DFT results

InZnAgTe3 (space group I-42d), temperature: 300 by self-consistent phonons (a learned potential corrected by r2SCAN+rVV10, on DFT's structure as the potential relaxed it when warm) -> F_vib(300 K, SCPH, r2SCAN-corrected MLIP) -60.8 meV atom⁻¹, S_vib (300 K, SCPH, r2SCAN-corrected MLIP) 271.2 J/(mol K), onset temperature of phonon stability (SCPH, ML potential corrected to r²SCAN) 0.0 K, degree of anharmonicity σ at 300 K from SCPH with a machine-learned potential corrected to r2SCAN, neglecting zero-point vibrations 0.28
AuBa3O4 (space group Pmma), temperature: 300 by self-consistent phonons (a learned potential corrected by r2SCAN+rVV10, on DFT's structure as the potential relaxed it when warm) -> F_vib(300 K, SCPH, r2SCAN-corrected MLIP) -11.7 meV atom⁻¹, S_vib (300 K, SCPH, r2SCAN-corrected MLIP) 252.8 J/(mol K), onset temperature of phonon stability (SCPH, ML potential corrected to r²SCAN) 0.0 K, degree of anharmonicity σ at 300 K from SCPH with a machine-learned potential corrected to r2SCAN, neglecting zero-point vibrations 0.20